Within PET-OMat-S (machine-learned potential), In₃Al₃P₃Sb₂As in P31m, trigonal is found to have a conventional cell volume (12 atoms) of 322.9 Å³.
CsRaLaMoO₆ in F4̄3m, cubic was studied in HSE06 hybrid DFT, where its unit cell volume equals 652.0 Å³ and its number of formula units Z equals 4.
Within DFT (PBEsol), Tl2Ga2SbBi3 in Pm is found to have a unit cell volume of 222.0 Å³, a number of atoms in the cell of 8 and a volume per atom of 27.75 Å³.
TlInSe2 in P63/mmc was studied in r²SCAN+rVV10, where its unit cell volume equals 213.0 Å³ and its number of formula units Z equals 2.
SnSi₃CGe₃ in Pm, monoclinic was studied in r2SCAN meta-GGA, where its unit cell volume (8 atoms) equals 161.1 Å³.
Within SevenNet-0 (machine-learned potential), CrMn₃Te₄ in P3̄m1, trigonal (remark: not the ground state) is found to have a unit cell volume (8 atoms) of 181.2 Å³.
TeP₂ in P6₃/mmc, hexagonal was studied in DFT (PBE), where its unit cell volume equals 157.9 Å³ and its number of formula units Z equals 2.
Within MS-PBEl, Rb2Cd2F4BrCl in I4mm is found to have a unit cell volume of 510.4 Å³, a number of formula units Z of 2 and a volume per atom of 25.52 Å³.
Within r²SCAN+rVV10, CTe2 in R-3c is found to have a volume of the conventional unit cell (hexagonal axes, 72 atoms) of 2433 Å³.
CsSrF₃ in R3̄, rhombohedral was studied in r2SCAN meta-GGA, where its unit cell volume (hexagonal axes) equals 714.0 Å³ and its number of formula units Z equals 6.
Within r2SCAN meta-GGA, Pb₄CdS₃Se₂ in R3m, rhombohedral is found to have a volume of the conventional unit cell (hexagonal axes) of 791.6 Å³ and a number of atoms in the cell of 30.
ScMnRhPt in F4̄3m, cubic was studied in MS2, where its volume of the conventional unit cell equals 249.2 Å³ and its number of formula units Z equals 4.